{"formula": "tetragonal Ag5FBr4", "sg": "I4/mmm", "xc": "GFN1-xTB (tight binding)", "lowest optical phonon at the zone centre (negative if imaginary) [cm⁻¹]": -47.57}
{"formula": "tetragonal Ti8Mo2NiPt", "sg": "I4/mmm", "xc": "PET-OMAD-S (machine-learned potential)", "lowest optical phonon at the zone centre (negative if imaginary) [cm⁻¹]": 32.86}
{"formula": "orthorhombic ZnHfO3", "sg": "Amm2", "xc": "GGA-PBEsol", "remark": "doubtful: two programs disagree under PBEsol", "lowest optical phonon at the zone centre (negative if imaginary) [cm⁻¹]": 27.97}
{"formula": "tetragonal Ti3NbCo2", "sg": "P4/mmm", "xc": "GGA-PBEsol", "lowest optical phonon at the zone centre (negative if imaginary) [cm⁻¹]": 100.6}
{"formula": "PtRh3", "sg": "Cmmm", "case": "on the lattice of PtPd3", "xc": "PET-OMAD-S (machine-learned potential)", "lowest optical phonon at the zone centre (negative if imaginary) [cm⁻¹]": 113.3}
{"formula": "tetragonal SrMg2Al2", "sg": "I4/mmm", "xc": "PET-MAD-S 1.6 (machine-learned potential)", "lowest optical phonon at the zone centre (negative if imaginary) [cm⁻¹]": 24.19}
{"formula": "hexagonal LaScNi4In2", "sg": "P-6m2", "xc": "GGA-PBEsol", "lowest optical phonon at the zone centre (negative if imaginary) [cm⁻¹]": 68.25, "resistivity from phonons at 300 K (in the basal plane) [μΩ cm]": 21.45, "resistivity from phonons at 300 K (along c) [μΩ cm]": 47.19, "electron-phonon coupling constant λ": 0.346, "electrons' mean free path at 300 K [nm]": 5.326}
{"formula": "orthorhombic TiNb2Sb", "sg": "Ama2", "xc": "GGA-PBEsol", "lowest optical phonon at the zone centre (negative if imaginary) [cm⁻¹]": 100.5}
{"formula": "tetragonal RhPd3Zn4", "sg": "P4/mmm", "xc": "r²SCAN", "lowest optical phonon at the zone centre (negative if imaginary) [cm⁻¹]": 83.84}
{"formula": "cubic V2MoCr", "sg": "F-43m", "xc": "PET-OMat-S (machine-learned potential)", "lowest optical phonon at the zone centre (negative if imaginary) [cm⁻¹]": 234.9}
{"formula": "tetragonal RbClF", "sg": "I4/mmm", "xc": "HSE06", "lowest optical phonon at the zone centre (negative if imaginary) [cm⁻¹]": 46.97}
{"formula": "rhombohedral Pb5Sn2S5Se2", "sg": "R3m", "xc": "MACE-MPA-0 (machine-learned potential)", "lowest optical phonon at the zone centre (negative if imaginary) [cm⁻¹]": 18.86}
{"formula": "orthorhombic Al5Sb3Se3", "sg": "Pmm2", "xc": "r²SCAN", "lowest optical phonon at the zone centre (negative if imaginary) [cm⁻¹]": 44.82, "mean lattice thermal conductivity at 300 K [W/(m K)]": 10.86, "mean lattice thermal conductivity at 300 K with a single isotope of each element [W/(m K)]": 11.26}
{"formula": "monoclinic SrYScTe4", "sg": "P2/m", "case": "+2.4% equibiaxial strain in (001), other strain components zero", "xc": "HSE06", "lowest optical phonon at the zone centre (negative if imaginary) [cm⁻¹]": 48.25}
{"formula": "LiZrRuAs", "sg": "F-43m", "xc": "GGA-PBEsol", "lowest optical phonon at the zone centre (negative if imaginary) [cm⁻¹]": 177.6, "mean lattice thermal conductivity at 300 K [W/(m K)]": 15.29, "mean lattice thermal conductivity at 300 K with a single isotope of each element [W/(m K)]": 16.21}
{"formula": "cubic LiMgZrAu", "sg": "F-43m", "xc": "PET-MAD-S 1.6 (machine-learned potential)", "lowest optical phonon at the zone centre (negative if imaginary) [cm⁻¹]": 123.1}
{"formula": "tetragonal NbGa3", "sg": "I4/mmm", "case": "uniaxially strained by +1.6% along [001]", "xc": "PET-OMat-S (machine-learned potential)", "lowest optical phonon at the zone centre (negative if imaginary) [cm⁻¹]": 81.71}
{"formula": "tetragonal Pd2Ni", "sg": "I4/mmm", "case": "uniaxially strained by +3% along [001]", "xc": "EAM (force field)", "lowest optical phonon at the zone centre (negative if imaginary) [cm⁻¹]": 109.2}
{"formula": "monoclinic ordered KTe0.5S1.5", "sg": "Cc", "xc": "r²SCAN", "lowest optical phonon at the zone centre (negative if imaginary) [cm⁻¹]": 47.55, "mean electronic relative permittivity": 3.655, "long-wavelength refractive index (mean over directions)": 1.912}
{"formula": "trigonal WHf2S5Te", "sg": "P3m1", "xc": "r2SCAN+D3(BJ)", "lowest optical phonon at the zone centre (negative if imaginary) [cm⁻¹]": 18.63}
{"formula": "WC-type NbN", "case": "+1.2% shear, axes [11-20] and [0001]", "xc": "GGA-PBEsol", "lowest optical phonon at the zone centre (negative if imaginary) [cm⁻¹]": 516.8}
{"formula": "tetragonal SrTi2C2", "sg": "I4/mmm", "case": "lattice fixed to that of SrMn2C2", "xc": "r²SCAN", "lowest optical phonon at the zone centre (negative if imaginary) [cm⁻¹]": 108.6}
{"formula": "monoclinic WMo2STe3Se2", "sg": "Cm", "case": "+3% isotropic strain within the (001) plane", "xc": "r2SCAN+rVV10", "lowest optical phonon at the zone centre (negative if imaginary) [cm⁻¹]": 76.50}
{"formula": "SrBaSeTe", "sg": "R3m", "xc": "PET-OMat-S+D3(BJ) (machine-learned potential)", "lowest optical phonon at the zone centre (negative if imaginary) [cm⁻¹]": 80.49}